First-principles data

SrLa2Ag2 [Cmcm] was studied in r²SCAN, where its heat of formation equals -0.2 eV atom⁻¹.
BaAg2Ge2 [I4/mmm] was studied in r²SCAN, where its heat of formation equals -0.4 eV atom⁻¹.
Within r²SCAN, Zr2MoGa [P4/mmm] is found to have a heat of formation of -0.3 eV atom⁻¹.
RbMgCl3 [P63/mmc] was studied in r2SCAN+rVV10, where its heat of formation equals -2.3 eV atom⁻¹.
Hf3ZrZn8 [P3m1] was studied in r²SCAN, where its heat of formation equals -0.3 eV atom⁻¹.
InGa4Al3As8 [R3m] was studied in SCAN+rVV10 (remark: doubtful: it includes the strain energy of another functional's geometry), where its heat of formation equals -0.4 eV atom⁻¹.
Within r²SCAN, La3Y2AlO9 [P3m1] is found to have a heat of formation of -3.5 eV atom⁻¹.
Within r2SCANh, δ-TaN [Fm-3m] is found to have a heat of formation of -1.0 eV atom⁻¹. As measured, TaN (phase not stated) has a formation enthalpy of -250.8 kJ/mol, or -1.2998 eV/atom (298.15 K).
Sr4CdSnP2As2 [Pm] was studied in PBEsol, where its heat of formation equals -0.8 eV atom⁻¹.
Within r2SCAN+U, CaBiNiO(PO4)2 [Pnma] is found to have a heat of formation of -2.2 eV atom⁻¹.
perovskite LaNiO3 [R-3c] was studied in r²SCAN, where its heat of formation equals -2.5 eV atom⁻¹.
Cd2GeO4 [C2/m] was studied in HSE06, where its heat of formation equals -1.2 eV atom⁻¹.
Within r²SCAN, SrZnAsH [P3m1] is found to have a heat of formation of -0.8 eV atom⁻¹.
CaLa2ZrO6 [R3] was studied in r²SCAN, where its heat of formation equals -3.6 eV atom⁻¹.
Within r²SCAN, NaLaRu2O6 [P4/mmm] is found to have a heat of formation of -1.9 eV atom⁻¹.
Within PET-OMAD-S (machine-learned potential), KNaTeBr2Cl4 [C2] is found to have a heat of formation of -1.2 eV atom⁻¹.
Ir2PdGa3 [P4/mmm] was studied in r²SCAN, where its heat of formation equals -0.5 eV atom⁻¹.
Ba4Bi2Se [I4/mmm] was studied in vdW-DF-cx, where its heat of formation equals -1.2 eV atom⁻¹.
Pt2SnBi [Pmmn] was studied in r2SCAN+rVV10, where its heat of formation equals -0.4 eV atom⁻¹.
Hf3RuCu2 [P4/mmm] was studied in r²SCAN, where its heat of formation equals -0.3 eV atom⁻¹.
ZrSn2S3Se3 [P3m1] was studied in rVV10, where its heat of formation equals -0.8 eV atom⁻¹.
Sc2TaNbN4 [R3m] (1 + 1 superlattice) was studied in WC (remark: doubtful: it includes the strain energy of another functional's geometry), where its heat of formation equals -2.0 eV atom⁻¹.
GdVF6 [Fm-3m] was studied in r2SCAN+U, where its heat of formation equals -3.7 eV atom⁻¹.
NaW2N3 [R-3m] was studied in r²SCAN, where its heat of formation equals -0.6 eV atom⁻¹.
NbRuCo2 [Amm2] was studied in PBEsol, where its heat of formation equals -0.1 eV atom⁻¹.
Within r²SCAN, PtGeS [P213] is found to have a heat of formation of -0.7 eV atom⁻¹.
Within r2SCAN0, β-Y2Si2O7 is found to have a heat of formation of -3.6 eV atom⁻¹.
Within r²SCAN, elpasolite Rb2NaGdF6 is found to have a heat of formation of -3.5 eV atom⁻¹.
Within r2SCAN+rVV10, BaAu4SnSb2 [P4/mmm] is found to have a heat of formation of -0.4 eV atom⁻¹.
SrCaW2O8 [I-4] was studied in TPSS, where its heat of formation equals -2.6 eV atom⁻¹.
CaCu4As2 [P42/mnm] was studied in PBEsol, where its heat of formation equals -0.4 eV atom⁻¹.
Within r2SCAN0, NaCl-type YbTe is found to have a heat of formation of -2.0 eV atom⁻¹.